Formula	Space group	System	Theory	Result
Cs2RbCrCl6	Fm-3m	-	r2SCAN+U+rVV10	E_hull 11 meV per atom; mass per unit volume 3.28 g/cm3
4H-silicon carbide	-	H interstitial	r2SCAN	transition level (-/+) above E_v 1.34 eV